Formula, Space group, Theory, Result
Fe2Y4Mg3, P2/m, DFT-PBEsol, conventional cell volume 210.5 Å³; number of atoms in the cell 9
AlGaP2, P3m1, DFT-PBE, conventional cell volume 83.95 Å³; number of formula units Z 1; volume per atom 20.99 Å³
MgScS2, R-3m, DFT-HSE06, conventional cell volume (hexagonal axes) 210.1 Å³; number of formula units Z 3
wurtzite silicon carbide, -, DFT-PBE, conventional cell volume (Z = 2) 42.00 Å³; volume per atom 10.50 Å³
MnAgF9, P-3, r2SCAN+rVV10, conventional cell volume (22 atoms) 264.0 Å³
V4WZr, F-43m, DFT-HSE06, conventional cell volume 359.0 Å³; number of formula units Z 4; volume per atom 14.96 Å³
CsLaN4H8, Cc, DFT-r2SCAN, conventional cell volume 756.0 Å³; number of formula units Z 4
Mo5Se9Te, Cm, r2SCAN+D3(BJ), conventional cell volume (30 atoms) 630.7 Å³
LiO, C2/m, SCAN, conventional cell volume 69.88 Å³; number of atoms in the cell 8
NaO4I, F-43m, DFT-PBE, conventional cell volume 571.4 Å³; number of formula units Z 4; volume per atom 23.81 Å³
AuLa2Si, Pmmm, r2SCAN+SOC, conventional cell volume 104.1 Å³; number of atoms in the cell 4
normal spinel magnesium orthotitanate, -, DFT-HSE06, conventional cell volume (56 atoms) 585.8 Å³
AlScLa2O6, P4/mmm, DFT-PBE, conventional cell volume 123.3 Å³; number of formula units Z 1
KCuNi2S4, I-4m2, DFT-r2SCAN, conventional cell volume (Z = 2) 304.5 Å³
Zn2Co3Ge, C2/m, DFT-r2SCAN, conventional cell volume 139.4 Å³; number of atoms in the cell 12
germanium carbide, P3m1, GFN1-xTB (tight binding), conventional cell volume 124.2 Å³; number of atoms in the cell 10; volume per atom 12.42 Å³